Calculated properties

Within HSE, monoclinic Pb₈O₇S (Pm, no. 6) is found to have a calculated least direct gap of 1.82 eV.

the YTaO₄(010) (P2/c)/CaF₂(111) (Fm3̄m) interface was studied in r2SCAN+rVV10 with HSE06 band edges, where its valence offset (film less substrate) equals 1.81 eV and its conduction offset (film less substrate) equals -2.05 eV.

Within r²SCAN, AuRhS2 (C2/c) (at 300 K) is found to have a cubic forces at classical thermal displacements percent of harmonic of 15, a four phonon percent of heat carrying phonons scattering of 13 and a tunnelling percent of conductivity of 1.

monoclinic Ca₂IrAlO₆ (C2/m, no. 12) was studied in r²SCAN, where its density of states within about 0.2 eV of the Fermi level equals 0.312 states/eV per atom, its spin polarisation near the Fermi level equals -92.78 % and its largest spin moment on one atom equals 1.083 μB.

Within r2SCAN + SOC, BaZnSe2 (P42/m) is found to have a valence spin splitting of 0.00 meV, a valence spin splitting coefficient α of 0.00 eV Å, a conduction spin splitting of 0.00 meV and a conduction spin splitting coefficient α of 0.00 eV Å.

VNi₃(001) (I4/mmm) on top of BaNiO₃(112̄0) (P6₃/mmc) was studied in r2SCAN+rVV10 with HSE06 band edges (remark: this method failed a lab check: a barrier's change between two metals on one substrate), where its electron barrier equals 0.382 eV and its hole barrier equals 2.82 eV.

Al migration by the vacancy mechanism in Si (diamond-cubic, on Si's site, paired with a vacancy of Si, charge -1) was studied in HSE (remark: In r2SCAN, at the lowest form, the triplet lies only +0.06 eV from the closed shell before it relaxes, and it has a path only in the smaller cell; this method missed its lab check), where its migration barrier (in all three dimensions) equals 1.69 eV.

orthorhombic Fe₅Ni (Cmmm, no. 65) was studied in r²SCAN, where its density equals 8.07 g/cm³, its energy above competing phases equals 8 meV/atom, its cohesive energy equals 4.70 eV/atom and its states at Fermi level equals 0.53 per eV per atom.

Within r2SCAN+rVV10, Co(0001) (P6₃/mmc) on a CdSe(110) (F4̄3m) substrate is found to have a shortest distance across of 2.41 Å and an interface dipole of 0.617 eV.

tetragonal CdIn₂GeN₄ (I4̄2m, no. 121) was studied in r²SCAN, where its density equals 6.83 g/cm³, its energy above competing phases equals 13 meV/atom and its cohesive energy equals 3.70 eV/atom.

orthorhombic Gd₃InO₆ (Cmc2₁, no. 36) was studied in r²SCAN, where its rms displacement along one axis at 298 K (Gd) equals 0.067 Å, its rms displacement along one axis at 298 K (In) equals 0.080 Å and its rms displacement along one axis at 298 K (O) equals 0.082 Å.

Within r²SCAN, tetragonal MgMnGe (P4/nmm, no. 129) is found to have a thermal expansion at 300 K (a) of 16.6 ppm/K, a thermal expansion at 300 K (b) of 16.6 ppm/K and a thermal expansion at 300 K (c) of 16.2 ppm/K.

monoclinic K₂Ca₃Br₈ (C2/m, no. 12) (start: HSE06) was studied in GW (G0W0@HSE06), where its calculated band gap equals 7.73 eV.

Within r2SCAN+DMFT at 600 K with a fixed double counting, Fe3Au (Pm-3n) (double counting: fixed, bands: r2scan, kelvin: 600) is found to have a magnetic ions' share of the states at the poorer edge of the gap by DMFT, taken as 0 if there is no gap or a wide band sets it of 0.00 % and a mean lasting moment of the Fe atoms by DMFT of 2.29 μB.

glassy (Ge₀.₈₇Si₀.₁₃)O₂ was studied in r2SCAN+rVV10 (remark: a learned potential made the glass), where its electronic dielectric constant equals 2.54 and its static dielectric constant equals 5.17.

Within r2SCAN+rVV10 with HSE06 band edges, the 2D heterostructure BiOBr/WSi₂N₄ is found to have an electron barrier from the lower sheet into the upper of -1.93 eV.

triclinic CuScGaF₇ (P1̄, no. 2) was studied in r2SCAN+D4, where its energy of formation equals -3.07 eV per atom.

Within r2SCAN+rVV10, LaCd(110) (Pm3̄m) on a Cu₂CdGeSe₄(001) (I4̄2m) substrate is found to have a shortest distance across of 2.70 Å and an interface dipole of -1.48 eV.

tetragonal InS (indium monosulfide) (I4/mmm, no. 139) was studied in r2SCAN + SOC (remark: The undoped crystal's own electrons and holes change the coefficient by 10 μV/K or more up to 10¹⁹ per cm³ at 600 K and up to 10²⁰ at 900 K, and the second set's often at heavier doping and lower temperature too. Those values, of which some even have their sign reversed, hang on the gap, and on giving electrons and holes the same relaxation time. r2SCAN usually makes a gap too narrow. HSE06 gives these bands a gap of 0.63 eV), where its undoped Seebeck coefficient (300 K) equals 50 μV/K, its undoped Seebeck coefficient (600 K) equals 8 μV/K and its undoped Seebeck coefficient (900 K) equals -12 μV/K.

sarcopside-type cobalt orthophosphate (P2₁/c, no. 14) was studied in r2SCAN+U, where its vibrational free energy (50 K) equals 85 meV/atom, its vibrational free energy (100 K) equals 84 meV/atom, its vibrational free energy (200 K) equals 77 meV/atom, its vibrational free energy (298 K) equals 63 meV/atom, its vibrational free energy (600 K) equals -13 meV/atom and its vibrational free energy (1000 K) equals -165 meV/atom.

Within GGA-PBEsol, Pb3PtS7Te (R3m) is found to have an elastic constant C11 of 52.47 GPa, an elastic constant C12 of 26.60 GPa, an elastic constant C13 of 18.18 GPa, an elastic constant C33 of 32.80 GPa and an elastic constant C44 of -0.27 GPa.

orthorhombic La₃VO₆ (Cmc2₁, no. 36) was studied in r2SCAN+U, where its net moment equals 0.20 μB per atom.

Within r2SCAN+U, NiGe2SiO7 (P1) (temperature: 300) (remark: without scattering by spins) is found to have a lattice thermal conductivity in its best direction at 300 K by the Boltzmann equation in r2SCAN+U of 12.44 W/(m K), a mean lattice thermal conductivity with one isotope of each element at 300 K by the Boltzmann equation in r2SCAN+U of 11.30 W/(m K), a lattice thermal conductivity along a at 300 K by the Boltzmann equation in r2SCAN+U of 10.83 W/(m K), a lattice thermal conductivity along b at 300 K by the Boltzmann equation in r2SCAN+U of 10.79 W/(m K) and a lattice thermal conductivity along c at 300 K by the Boltzmann equation in r2SCAN+U of 11.97 W/(m K).

ZrNbHgC (P-3m1) was studied in r²SCAN, where its quadrupole coupling size (Nb) equals 35.1 MHz and its highest NQR line (Nb) equals 5.85 MHz.